Computed values

crystal & space group & method & result \\
\hline
As$_{4}$Pd$_{3}$PtSr$_{4}$ & #5 & MACE-MPA-0 (machine-learned potential) & unit-cell volume (24 atoms) 575.7 Å³ \\
Ni$_{2}$Si$_{2}$V & #139 & TM & unit-cell volume 121.3 Å³; number of atoms in the cell 10; volume per atom 12.13 Å³ \\
CdInPS & #156 & HSE06 & unit-cell volume (4 atoms) 94.64 Å³ \\
BrCl$_{2}$V & #12 & r2SCAN & unit-cell volume (Z = 4) 415.8 Å³; volume per atom 25.99 Å³ \\